Calculated properties

r2SCAN run on BaCd₂(PO₄)₂ in No. 148 finished: shortest P–O bond length = 1.51 Å, shortest Cd–O bond length = 2.23 Å, shortest Ba–O bond length = 2.95 Å
MACE-MPA-0 (machine-learned potential) run on MgHg₂Te₃ in No. 164 (remark: without LO-TO splitting) finished: highest phonon wavenumber at q = 0 (without LO–TO splitting) = 157 cm-1